First-principles data

Q: What does r2SCAN+rVV10 with HSE06 band edges give for B1 CdO(100) on a cubic SrTiO3(110) substrate, lattice match 2?
A: The ΔEv (CdO relative to SrTiO3) is 0.338 eV and the ΔEc (CdO relative to SrTiO3) is -2.12 eV.

Q: What does r²SCAN give for plutonium(III) oxysulfide (P-3m1)?
A: The shear modulus is 52.2 GPa, the Young's modulus of elasticity is 134 GPa, the Poisson's ratio ν is 0.29, the theoretical density is 10.2 g cm⁻³, the bulk modulus is 104 GPa and the universal anisotropy index A^U is 0.36.
In experiments on it, the density is 9.95 g/cm³ (X-ray).

Q: What does r²SCAN give for Ca2YNi4Ga2 (C2/m)?
A: The unscreened free-carrier plasma energy ħω_p is 4.14 eV, the smallest eigenvalue of the unscreened plasma frequency tensor is 3.06 eV, the lowest plasmon frequency is 12.51 eV, the Q_LSP (−ε′/ε″) at 633 nm is 0.35, the solar energy absorption of an opaque layer is 38 % and the luminous transmittance T_lum for a 10 nm thin film is 32 %.

Q: What does r²SCAN give for cesium hypophosphite (Pnma)?
A: The bulk modulus B0 is 12 GPa.

Task: estimate the r2SCAN+rVV10 result for CaSn4Se5 (Immm).
Answer: principal EFG component Vzz at the Ca site 0.32 ×10²¹ V/m², electric field gradient asymmetry η at the calcium nucleus 0.61, Ca quadrupolar coupling constant CQ (absolute value) 0.312 MHz and highest nuclear quadrupole resonance frequency of calcium 0.064 MHz

Q: What does r2SCAN+SOC give for electrons in Ba2SiSe3S (P21/m)?
A: The thermoelectric power (TEP) at 900 K with doping of 1e+18 per cubic centimetre is -690 μV/K, the thermoelectric power (TEP) at 900 K with doping of 1e+19 per cubic centimetre is -492 μV/K, the thermoelectric power (TEP) at 900 K with doping of 1e+20 per cubic centimetre is -298 μV/K and the thermoelectric power (TEP) at 900 K with doping of 1e+21 per cubic centimetre is -130 μV/K.

Q: What does r2SCAN+rVV10 give for CdGa4Sb4Se (R3m) (600 K)?
A: The lattice thermal conductivity is 4.6 W/(m·K), the isotopically pure lattice thermal conductivity is 4.6 W/(m·K), the lattice thermal conductivity at a grain size of 100 nm is 2.8 W/(m·K), the lattice contribution to the thermal diffusivity is 3.2 mm²/s, the CV per unit volume is 1.44 MJ/(m³ K) and the heat-capacity-weighted anharmonic phonon linewidth as a percentage of frequency is 2.3.

Task: estimate the r2SCAN+rVV10 result for K3MoO(SH)S3 (Pmn21).
Answer: mh* along a 3.6 m_0, hole mass parallel to the c-axis 5.8 m_0 and b-axis hole mass mh,b 15 m_0